barium strontium tin telluride (Ba2SrSnTe4) [Amm2] was studied in DFT (PBEsol), where its conventional cell volume (Z = 4) equals 1230 Å³. Within DFT (r2SCAN), Sc2O3 (scandium(III) oxide) [Pna21] is found to have a conventional cell volume (Z = 8) of 492.4 Å³. zirconium tin platinum sulfide (Zr2SnPtS8) [P3m1] was studied in r2SCAN+D3(BJ), where its conventional cell volume equals 260.1 Å³ and its number of atoms in the cell equals 12. Within DFT (r2SCAN), Y2Ni2GeSi [P-6m2] (remark: doubtful: it relaxed to a cell whose proportions differ from the given one's by over 8%) is found to have a conventional cell volume of 110.6 Å³ and a number of formula units Z of 1. Lu2Ge2O7 (lutetium digermanate) [C2/m] was studied in SCAN+rVV10, where its conventional cell volume (Z = 2) equals 296.6 Å³. Within hybrid DFT (HSE06), Na3Ti2Si2O8(PO4) [Cc] is found to have a conventional cell volume (Z = 4) of 969.6 Å³. the Ag-Au-Sn compound Ag7AuSn [Imm2] was studied in vdW-DF2, where its conventional cell volume (18 atoms) equals 381.2 Å³ and its volume per atom equals 21.18 Å³. Within hybrid DFT (HSE06), magnesium cadmium tin oxide (MgCdSn2O6) [R3] is found to have a conventional cell volume (hexagonal axes) of 362.9 Å³ and a number of formula units Z of 3. M-type hexaferrite LaFe12O19 was studied in r2SCAN+U, where its conventional cell volume (Z = 2) equals 690.6 Å³. the W-Ni compound WNi [P4/mmm] was studied in LAK, where its conventional cell volume equals 26.94 Å³ and its number of formula units Z equals 1. Within DFT (r2SCAN), molybdenum carbide (MoC2) [P6222] is found to have a conventional cell volume (Z = 3) of 78.84 Å³. Mn3As2 [Ibam] was studied in DFT (r2SCAN), where its conventional cell volume (Z = 4) equals 416.2 Å³.